According to HSE, Cs<sub>2</sub>LiBiO<sub>3</sub> (space group P2<sub>1</sub>/m) has a unit-cell volume (Z = 2) of 357.1 Å³.

At the GGA-PBE level, Sc<sub>2</sub>Pt (space group I4/mcm) shows a unit cell volume (Z = 8) of 505.7 Å³.